{"formula": "olivine-type Al2MgS4", "case": "H in an interstitial position", "xc": "r2SCAN with HSE06 band edges", "(+/-) level relative to the valence band maximum [eV]": 2.34, "(+/-) level's depth below the conduction band minimum [eV]": 1.72}
{"formula": "C4H20B20Te4", "sg": "P-1", "xc": "r2SCAN+rVV10", "K/G": 1.66, "P-wave velocity V_P [km s⁻¹]": 2.92, "shear wave velocity [km s⁻¹]": 1.69, "average sound speed v_avg [km s⁻¹]": 1.87, "θ_D [K]": 249, "κ_min [W/mK]": 0.70}
{"formula": "C11H17ClO2", "sg": "P-1", "xc": "r2SCAN+rVV10", "average C Bader charge [e]": 0.11, "average H Bader charge [e]": 0.08, "average O Bader charge [e]": -1.16, "average Cl Bader charge [e]": -0.29}
{"formula": "CaCuAs", "sg": "P63/mmc", "case": "Cu on Ca's site, in the growth that favours it most", "xc": "r2SCAN with HSE06 band edges", "formation energy at the VBM for charge state 0 [eV]": 0.67, "formation energy at the VBM for charge state -1 [eV]": 0.68}
{"formula": "ZrMg5", "sg": "P2/m", "xc": "SCAN+rVV10", "average DOS within approximately ±0.4 eV of the Fermi level [states/eV per atom]": 0.630}
{"formula": "RhTe5Y6", "sg": "C2/m", "xc": "r2SCAN+rVV10", "bulk modulus K [GPa]": 54}
{"formula": "P2Pd4Pt3", "sg": "P-1", "xc": "r²SCAN", "shortest Pd–P bond length [Å]": 2.31, "shortest Pt–P bond length [Å]": 2.35}
{"formula": "Fe6Ge2C", "sg": "P4/mmm", "xc": "r²SCAN", "total magnetic moment per atom [μ_B/atom]": 0.65}
{"formula": "AlFeNiSc", "sg": "F-43m", "xc": "r²SCAN", "interband imaginary permittivity ε″ at 0.5 eV": 98, "interband imaginary permittivity ε″ at 0.75 eV": 53, "interband imaginary permittivity ε″ at 1 eV": 41, "interband imaginary permittivity ε″ at 1.25 eV": 30, "interband imaginary permittivity ε″ at 1.5 eV": 24, "interband imaginary permittivity ε″ at 2 eV": 15}
{"formula": "Au3Li3Zn2", "sg": "Immm", "xc": "r²SCAN", "interband imaginary permittivity ε″ at 0.5 eV": 57, "interband imaginary permittivity ε″ at 0.75 eV": 68, "interband imaginary permittivity ε″ at 1 eV": 53, "interband imaginary permittivity ε″ at 1.25 eV": 31, "interband imaginary permittivity ε″ at 1.5 eV": 19, "interband imaginary permittivity ε″ at 2 eV": 12}
{"formula": "CoPdSb", "sg": "P4/nmm", "xc": "r²SCAN", "lightness (L*)": 78, "CIELAB a*": 2, "CIELAB b*": 11, "CIE 1976 a,b chroma": 11}
{"formula": "H2La2STe", "sg": "P-3m1", "case": "+1% uniaxial strain along [1-100]", "xc": "HSE06", "cell volume per atom [Å³ per atom]": 20.3}
{"formula": "TlLuTe2", "sg": "R-3m", "case": "Lu vacancy", "xc": "r2SCAN+rVV10 with HSE06 band edges", "(0/-) level relative to the valence band maximum [eV]": 0.01, "(0/-) level's depth below the conduction band minimum [eV]": 0.95, "(-/2-) level relative to the valence band maximum [eV]": 0.03, "(-/2-) level's depth below the conduction band minimum [eV]": 0.93, "(2-/3-) level relative to the valence band maximum [eV]": 0.06, "(2-/3-) level's depth below the conduction band minimum [eV]": 0.90}
{"formula": "InZr3(103)", "sg": "P4/mmm", "xc": "r2SCAN+rVV10", "surface energy γ [J/m^2]": 1.85}
{"formula": "SrCoPuO6", "sg": "P-31c", "xc": "HSE06", "calculated minimum direct energy gap [eV]": 2.57}
{"formula": "Au5Bi6", "sg": "C2/m", "xc": "r2SCAN+rVV10", "width of the hyperbolic region [eV]": 0.00, "mean interband ε″ (800–2500 nm)": 74}
{"formula": "Ni2SnTm2", "sg": "P4/mbm", "xc": "r²SCAN", "intrinsic resistivity at 300 K [uOhm cm]": 25.0}
{"formula": "C6H12N6O10Zn", "sg": "P-1", "xc": "r2SCAN+rVV10", "root-mean-square displacement of Zn along one axis at 0 K [Å]": 0.050, "root-mean-square displacement of C along one axis at 0 K [Å]": 0.061, "root-mean-square displacement of O along one axis at 0 K [Å]": 0.077, "root-mean-square displacement of N along one axis at 0 K [Å]": 0.062, "root-mean-square displacement of H along one axis at 0 K [Å]": 0.141}
{"formula": "Pd8SbTe2", "sg": "C2/m", "xc": "r²SCAN", "average QTAIM atomic volume of Pd [Å3]": 16.8, "average QTAIM atomic volume of Sb [Å3]": 17.4, "average QTAIM atomic volume of Te [Å3]": 19.5}
{"formula": "AlAsO3", "sg": "R-3", "xc": "r2SCAN+rVV10 and r2SCAN", "Fröhlich α (electrons)": 2.29, "stabilisation energy of the electron polaron [meV]": 221, "conduction-band polaron mass [m0]": 2.3, "hole–LO-phonon Fröhlich coupling α_h": 2.09, "hole polaron binding energy [meV]": 201, "hole polaron effective mass [m0]": 1.8}
{"formula": "amorphous Si2N2O", "case": "interstitial Li, mean over sites, Fermi level at the valence band's top, against bcc Li", "xc": "r²SCAN", "remark": "the same calculation in HSE06 failed its lab check in oxides; a learned potential made the glass", "formation energy of the +1 charge state [eV]": -2.85, "formation energy of the 0 charge state [eV]": 0.01}
{"formula": "As4BeMgSn2", "sg": "I-4", "xc": "r2SCAN+rVV10", "hull distance [meV/atom]": 23, "cohesive energy [eV/atom]": 3.41, "ρ_calc [g cm⁻³]": 4.82, "formation energy E_f calculated with spin–orbit coupling (SOC) [eV/atom]": -0.304}
{"formula": "BaYZn2Ga2", "sg": "P-3m1", "xc": "MS1", "average DOS within approximately ±0.2 eV of the Fermi level [states/eV per atom]": 0.418}
{"formula": "Sn3Ge3N8", "sg": "R-3m", "xc": "r²SCAN", "enthalpy of formation [eV/atom]": 0.11}